| crystal | space group | functional | result |
|---|---|---|---|
| Br9Cs5Nb2S4 | Immm, no. 71 | r2SCAN+rVV10 | stiffness matrix element C44 11.4 GPa; stiffness matrix element C55 3.7 GPa; stiffness matrix element C66 5.9 GPa |
| iron oxide Fe17O18 | P-1, no. 2 | r2SCAN+U | stiffness matrix element C24 -9.3 GPa; stiffness matrix element C25 -1.4 GPa; stiffness matrix element C26 -4.9 GPa; stiffness matrix element C34 7.2 GPa; stiffness matrix element C35 -0.6 GPa; stiffness matrix element C36 1.6 GPa |
| MgZn3W4O16 | P2 | r2SCAN meta-GGA | stiffness matrix element C11 298 GPa; stiffness matrix element C12 119 GPa; stiffness matrix element C13 116 GPa; stiffness matrix element C22 219 GPa; stiffness matrix element C23 104 GPa; stiffness matrix element C33 246 GPa |
| intermetallic CsTl | Fddd, no. 70 | r2SCAN meta-GGA | stiffness matrix element C44 4.1 GPa; stiffness matrix element C55 5.0 GPa; stiffness matrix element C66 3.1 GPa |
| zirconium nickel nitride Zr6Ni2N | C2/m, no. 12 | r2SCAN meta-GGA | stiffness matrix element C46 3.6 GPa |
| AgF2 (silver difluoride) | Cmce, no. 64 | r2SCAN+rVV10 | stiffness matrix element C44 24.1 GPa; stiffness matrix element C55 47.4 GPa; stiffness matrix element C66 8.1 GPa |
| potassium vanadium selenide KV5Se8 | Cm, no. 8 | r2SCAN meta-GGA | stiffness matrix element C44 35.7 GPa; stiffness matrix element C55 29.1 GPa; stiffness matrix element C66 31.1 GPa; stiffness matrix element C15 1.3 GPa; stiffness matrix element C25 4.6 GPa; stiffness matrix element C35 7.7 GPa |
| lanthanum zirconium nitride LaZrN2 | R-3m, no. 166 | r2SCAN meta-GGA | stiffness matrix element C11 324 GPa; stiffness matrix element C12 88.1 GPa; stiffness matrix element C13 131 GPa; stiffness matrix element C33 362 GPa; stiffness matrix element C44 127 GPa; stiffness matrix element C14 9.8 GPa |
| C2CaCrO6 | P-1, no. 2 | r2SCAN+U | stiffness matrix element C45 0.3 GPa; stiffness matrix element C46 -2.6 GPa; stiffness matrix element C56 -27.9 GPa |
| CuGa2O4 (copper(II) gallate) | P4_122, no. 91 | r2SCAN meta-GGA | stiffness matrix element C11 368 GPa; stiffness matrix element C12 112 GPa; stiffness matrix element C13 151 GPa; stiffness matrix element C33 225 GPa; stiffness matrix element C44 92.3 GPa; stiffness matrix element C66 45.4 GPa |
| magnesium nickel cobalt oxide Mg14NiCoO16 | Pmmm, no. 47 | r2SCAN+U | stiffness matrix element C44 146 GPa; stiffness matrix element C55 146 GPa; stiffness matrix element C66 147 GPa |
| ordered Mg0.25Cd0.25Zn0.5S | I-42m, no. 121 | r2SCAN meta-GGA | stiffness matrix element C11 86.7 GPa; stiffness matrix element C12 58.4 GPa; stiffness matrix element C13 58.6 GPa; stiffness matrix element C33 92.8 GPa; stiffness matrix element C44 34.9 GPa; stiffness matrix element C66 38.4 GPa |